## Cd1 Mg2 O3 in #164
strained cells' levels (r2SCAN, without spin-orbit coupling) results
electrons' deformation potential: 4.0 eV